First-principles data

NiPTe3 (space group C2/m); rev-vdW-DF2; volume of the conventional unit cell (Z = 4): 495.6 Å³
yttrium silver sulfide YAgS2 (space group P-42_1m); r2SCAN; unit-cell volume: 175.4 Å³; number of formula units Z: 2; volume per atom: 21.92 Å³
cadmium bismuth oxide CdBi2O6 (space group P4_2/mnm); PBE; cell volume (18 atoms): 263.1 Å³; volume per atom: 14.61 Å³
ordered CdSe0.5Te0.5 (space group R3m); SevenNet-l3i5 (machine-learned potential); unit-cell volume (hexagonal axes): 397.3 Å³; number of atoms in the cell: 12
NaMn2ScO4 (space group R-3m); r2SCAN+U; unit cell volume (hexagonal axes): 297.4 Å³; number of formula units Z: 3; volume per atom: 12.39 Å³
Sr2SiS4 (space group Ama2); PBEsol; unit-cell volume (Z = 4): 683.8 Å³
LiZrPt intermetallic (space group Cmcm); r2SCAN; unit-cell volume (Z = 4): 207.7 Å³
PbBiO2Br (space group I4mm); WC; unit cell volume: 199.6 Å³; number of atoms in the cell: 10; volume per atom: 19.96 Å³